With PBEsol+DMFT, we obtain for Pb2RuTaO6 [P4/mmm, tetragonal] (ε_biax = +2% in the (110) plane) a largest lasting moment of a d shell in the paramagnet of 0.542 μB, a largest instantaneous moment of a d shell of 1.347 μB and a mass enhancement of the quasiparticles of 1.801. With PBEsol+DMFT, we obtain for ZrTiSe3Te [Cm, monoclinic] (at p = 3 GPa) a largest lasting moment of a d shell in the paramagnet of 0.075 μB, a largest instantaneous moment of a d shell of 1.500 μB and a mass enhancement of the quasiparticles of 1.075. With PBEsol+DMFT, we obtain for an Ag-for-Pt substitution in Fe2Pt [Fd-3m, cubic] (substitution level 1/8) a largest lasting moment of a d shell in the paramagnet of 2.178 μB and a largest instantaneous moment of a d shell of 2.560 μB. With PBEsol+DMFT, we obtain for TaTiRh2 [P4/mmm, tetragonal] a largest lasting moment of a d shell in the paramagnet of 0.226 μB, a largest instantaneous moment of a d shell of 1.581 μB and a mass enhancement of the quasiparticles of 1.149.